## monoclinic Li2CdGeSe2Te2 (C2)
LDA results
volume of the conventional unit cell (Z = 2): 419.1 Å³

## 2H ε-GaSe
r²SCAN+rVV10 results
unit cell volume: 196.2 Å³
number of atoms in the cell: 8

## MnP-type PdSi (Pnma)
PET-OMat-S (machine-learned potential) results
unit-cell volume: 120.4 Å³
number of formula units Z: 4

## orthorhombic CsCdIn2 (Cmcm)
r²SCAN+rVV10 results
volume of the conventional unit cell (16 atoms): 620.0 Å³

## orthorhombic TiMo5 (Cmmm)
r²SCAN results
conventional cell volume: 187.4 Å³
number of atoms in the cell: 12
volume per atom: 15.62 Å³

## triclinic LiNO3·H2O (P1)
vdW-DF3-opt2 results
cell volume V (8 atoms): 80.16 Å³
volume per atom: 10.02 Å³

## rhombohedral Y8Ge3Te4Se (R-3m)
r²SCAN+rVV10 results
volume of the conventional unit cell (hexagonal axes, 48 atoms): 1300 Å³

## trigonal Pb4Sn2Se5Te (P3m1)
r²SCAN results
cell volume (12 atoms): 356.5 Å³
volume per atom: 29.71 Å³

## orthorhombic RbIO3 (Pmn21)
PBE0-1/3+SOC results
cell volume V (10 atoms): 189.3 Å³
volume per atom: 18.93 Å³

## rhombohedral Pt (R-3m)
PET-MAD-S 1.6 (machine-learned potential) results
unit cell volume (hexagonal axes): 139.4 Å³
number of atoms in the cell: 9

## HgPt4Se2S3 (C2/c)
r²SCAN+rVV10 results
conventional cell volume (40 atoms): 808.0 Å³

## orthorhombic Ge3Si (Pmn21)
PBEsol results
conventional cell volume: 177.1 Å³
number of atoms in the cell: 8

## orthorhombic Co2NiPtAl4 (Pmm2)
MACE-MPA-0 (machine-learned potential) results
unit-cell volume (Z = 1): 100.2 Å³

## mu-Mo6Co7
PBEsol results
unit cell volume (hexagonal axes): 478.2 Å³
number of formula units Z: 3

## orthorhombic ZrWC2 (Pmm2)
PET-MAD-S 1.6 (machine-learned potential) results
volume of the conventional unit cell: 47.48 Å³
number of formula units Z: 1

## orthorhombic KTaO3 (Amm2)
PW91 results
volume of the unit cell: 130.8 Å³
number of formula units Z: 2

## tetragonal Sc3Ga2N5 (I-4m2)
PBEsol results
volume of the conventional unit cell: 261.0 Å³
number of formula units Z: 2
volume per atom: 13.05 Å³

## ZrNi6Al (P4/mmm)
HISS results
unit cell volume (8 atoms): 93.37 Å³

## cubic Hg4Te3S (P-43m)
PET-OMat-S+D3(BJ) (machine-learned potential) results
unit-cell volume: 261.9 Å³
number of formula units Z: 1

## tetragonal MgHg3S4 (I-42m)
r²SCAN+rVV10 results
unit cell volume (16 atoms): 396.0 Å³

## hexagonal CsCuCl3 (P63/mmc)
PBEsol results
cell volume (10 atoms): 250.6 Å³
volume per atom: 25.06 Å³

## rhombohedral Cd2Hg2S3Se (R3m)
r²SCAN+rVV10 results
conventional cell volume (hexagonal axes): 626.9 Å³
number of atoms in the cell: 24

## orthorhombic Ni6In2SnSb (Pmm2)
PBEsol results
volume of the unit cell (Z = 1): 151.4 Å³
volume per atom: 15.14 Å³

## orthorhombic Cd2Zn3O5 (Imm2)
r²SCAN+rVV10 results
cell volume V: 265.0 Å³
number of atoms in the cell: 20
volume per atom: 13.25 Å³